## HfFePt2 (space group I4/mmm)
r²SCAN results
calculated energy gap: 0.00 eV

## I-42d MgGeP2(001) on I-42d CdSnP2(100)
r²SCAN+rVV10 with HSE06 band edges results
remark: not checked against measurements
E$_v$(MgGeP$_2$) - E$_v$(CdSnP$_2$): -0.33 eV
E$_c$(MgGeP$_2$) - E$_c$(CdSnP$_2$): 0.56 eV

## GeI$_4$Mn (space group C2/m)
r²SCAN+rVV10 results
E$_{exfol}$: 13.3 meV/Å²

## Al$_4$Pd$_2$Sc$_3$ (space group P-6), at the lattice parameters of Sc$_3$Pd$_2$In$_4$
rev-vdW-DF2 results
density of states within about 0.2 eV of the Fermi energy: 0.433 states/eV per atom

## CoNOZn (space group P4/nmm)
r²SCAN results
11 component of the elastic stiffness tensor in Voigt notation: 227 GPa
12 component of the elastic stiffness tensor in Voigt notation: 177 GPa
13 component of the elastic stiffness tensor in Voigt notation: 122 GPa
33 component of the elastic stiffness tensor in Voigt notation: 166 GPa
44 component of the elastic stiffness tensor in Voigt notation: 43.1 GPa
66 component of the elastic stiffness tensor in Voigt notation: 88.8 GPa

## LiGaSe2 (space group I-42d)
r²SCAN+D3(BJ)-ATM results
ε$_s$: 8.0

## NiTa (space group P4/nmm), biaxially strained by +1.5% in the (001) plane, cell otherwise fixed
r²SCAN results
mean nearest-neighbour (NN) spacing: 2.595 Å
minimum first-shell distance around Ni: 2.595 Å
longest center-to-vertex distance in the Ni coordination polyhedron: 2.645 Å

## InMgZr$_6$ (space group P4/mmm)
r²SCAN results
magnitude of the In quadrupole coupling constant: 15.3 MHz
highest zero-field quadrupole resonance frequency of the In nuclei: 2.56 MHz